Computed values

KBaGdWO$_{6}$ (F$\bar{4}$3m, #216); r²SCAN+SOC; orbital moments (spins along a, Gd): 0.012 μB
ScZrCoCu (F$\bar{4}$3m, #216); r²SCAN+SOC; orbital moments (spins along a, Sc): -0.006 μB; orbital moments (spins along a, Zr): -0.003 μB; orbital moments (spins along a, Co): 0.051 μB
TiCoRuGe (F$\bar{4}$3m, #216); r²SCAN+SOC; orbital moments (spins along c, Ru): 0.003 μB; orbital moments (spins along a, Ru): 0.003 μB
Fe$_{3}$CoP$_{2}$ (Pmc2$_{1}$, #26); r²SCAN+SOC; orbital moments (spins along a, Co): 0.053 μB; orbital moments (spins along b, Co): 0.047 μB